Simulation summary

## bcc W (110) deposited on monoclinic LaTaO<sub>4</sub> (100)
r²SCAN+rVV10 results
shortest distance across: 2.03 Å
interface dipole: 2.33 eV

## fcc Ag (111) deposited on trigonal BaMg<sub>2</sub>As<sub>2</sub> (0001), coincidence cell 2
r²SCAN+rVV10 results
shortest distance across: 2.62 Å
interface dipole: 1.13 eV

## C15 NdMg<sub>2</sub> (110) deposited on chalcopyrite ZnSnSb<sub>2</sub> (110)
r²SCAN+rVV10 results
shortest distance across: 2.68 Å
interface dipole: -1.24 eV

## Pmmn TaNi3(010) on F-43m Li2AgSb(110)
r²SCAN+rVV10 results
shortest distance across: 2.39 Å
interface dipole: 0.69 eV

## I-4 Ni3P(110) on P63/mmc Li3P(0001)
r²SCAN+rVV10 results
shortest distance across: 2.27 Å
interface dipole: 2.57 eV

## monoclinic LaNbO<sub>4</sub> (010) deposited on cubic C (111)
r²SCAN+rVV10 results
shortest distance across: 1.43 Å

## tetragonal Co<sub>2</sub>B (110) deposited on monoclinic HfO<sub>2</sub> (11-1)
r²SCAN+rVV10 results
shortest distance across: 1.90 Å
interface dipole: 0.68 eV

## β-Mo<sub>2</sub>N (001) deposited on tetragonal LaOF (001)
r²SCAN+rVV10 results
shortest distance across: 2.15 Å
interface dipole: -0.07 eV

## cubic LaPd<sub>3</sub> (100) deposited on cubic CdSe (110), coincidence cell 2
r²SCAN+rVV10 results
shortest distance across: 2.53 Å
interface dipole: 0.0502 eV

## Pm-3m SrTl(110) on Fm-3m PbTe(110)
r²SCAN+rVV10 results
shortest distance across: 3.23 Å

## trigonal SiO<sub>2</sub> (10-10) deposited on antifluorite Li<sub>2</sub>O (111)
r²SCAN+rVV10 results
shortest distance across: 1.61 Å

## rhombohedral CuRhO<sub>2</sub> (10-14) deposited on cubic Si (110), coincidence cell 2
r²SCAN+rVV10 results
shortest distance across: 1.65 Å

## cubic HfN (100) deposited on cubic BeS (100)
r²SCAN+rVV10 results
shortest distance across: 1.67 Å
interface dipole: -1.25 eV

## P63/mmc PtSb(10-10) on I-4 Hg2GeSe4(210)
r²SCAN+rVV10 results
shortest distance across: 2.52 Å
interface dipole: -0.59 eV

## orthorhombic CaAg (001) deposited on hexagonal Si<sub>3</sub>N<sub>4</sub> (10-10)
r²SCAN+rVV10 results
shortest distance across: 2.34 Å
interface dipole: -2.25 eV

## tetragonal NbP (001) deposited on α-Pt<sub>2</sub>Si (101)
r²SCAN+rVV10 results
shortest distance across: 2.71 Å